r2SCAN+rVV10 predicts that tetragonal HoMnPS (P4/nmm) has a unit cell volume (Z = 2) of 170.0 Å³. r2SCAN+rVV10 predicts that tetragonal La2YFeBi (P4/mmm) has a unit cell volume (Z = 1) of 138.4 Å³. ωB97X predicts that orthorhombic GaAl3N3P (Amm2) (remark: doubtful: the cell isn't fully relaxed) has a unit cell volume (Z = 2) of 205.2 Å³ and a volume per atom of 12.83 Å³. PET-MAD-S 1.6 (machine-learned potential) predicts that ZnTiPt6 (P4/mmm) has a unit cell volume of 119.6 Å³, a number of formula units Z of 1 and a volume per atom of 14.94 Å³. r2SCAN+U+rVV10 gives MnTa2F12 (P-1) a unit cell volume of 203.6 Å³, a number of atoms in the cell of 15 and a volume per atom of 13.57 Å³. SevenNet-l3i5 (machine-learned potential) gives rhombohedral Mn3Fe5 (R32) (remark: doubtful: it relaxed to a cell whose proportions differ from the given one's by over 8%) a unit cell volume (hexagonal axes, 24 atoms) of 272.4 Å³ and a volume per atom of 11.35 Å³. r2SCAN+U predicts that monoclinic TmV3O9 (C2/c) has a unit cell volume of 923.5 Å³ and a number of atoms in the cell of 52. DFT (PBEsol) gives Heusler ZrRh2Sn (Fm-3m) a unit cell volume (Z = 4) of 269.2 Å³ and a volume per atom of 16.83 Å³. SevenNet-l3i5+D3(BJ) (machine-learned potential) gives BaAl2PbO6 (R32) a unit cell volume (hexagonal axes) of 341.7 Å³, a number of formula units Z of 3 and a volume per atom of 11.39 Å³. rev-vdW-DF2 predicts that rhombohedral LaBiRuAlO6 (R3) has a unit cell volume (hexagonal axes) of 351.3 Å³, a number of atoms in the cell of 30 and a volume per atom of 11.71 Å³. rev-vdW-DF2 gives rhombohedral Sb3AsBi12 (R3m) a unit cell volume (hexagonal axes, 48 atoms) of 1668 Å³ and a volume per atom of 34.76 Å³. r2SCAN+rVV10 gives rhombohedral Li3SbS3 (R3c) a unit cell volume (hexagonal axes, 42 atoms) of 820.3 Å³. DFT (PBEsol) predicts that orthorhombic Eu2Mg2SiGe (Pmc2_1) has a unit cell volume of 276.5 Å³, a number of atoms in the cell of 12 and a volume per atom of 23.05 Å³. PET-OMat-S (machine-learned potential) predicts that cubic MnPb (Pm-3m) has a unit cell volume of 44.34 Å³ and a number of formula units Z of 1. DFT (PBEsol) gives tetragonal Rh2PdAuNi4Ge4 (I4mm) a unit cell volume (24 atoms) of 318.0 Å³. DFT (PBE) gives Pt6Cu2B (Fm-3m) a unit cell volume (36 atoms) of 518.0 Å³. DFT (PBEsol) predicts that hexagonal NbZrN2 (P-6m2) has a unit cell volume of 44.20 Å³ and a number of atoms in the cell of 4. r2SCAN meta-GGA predicts that monoclinic HfZr3Si8 (Cm) has a unit cell volume of 398.6 Å³ and a number of formula units Z of 2. HSE06 hybrid DFT predicts that orthorhombic Sc2VAsO8 (Amm2) has a unit cell volume of 313.3 Å³ and a number of atoms in the cell of 24. r2SCAN meta-GGA gives hexagonal Mn3Ge (P63/mmc) a unit cell volume of 109.3 Å³ and a number of formula units Z of 2. WC predicts that wurtzite GaP (P6_3mc) has a unit cell volume (4 atoms) of 81.97 Å³. DFT (PBEsol) gives monoclinic Pb4SSe2Te (C2/m) a unit cell volume (16 atoms) of 461.6 Å³ and a volume per atom of 28.85 Å³. DFT (PBE) gives CoPd4C (P21/c) a unit cell volume of 321.8 Å³ and a number of atoms in the cell of 24. r2SCAN+U predicts that orthorhombic Ni2Nb3SbO12 (Cmm2) has a unit cell volume (36 atoms) of 407.5 Å³.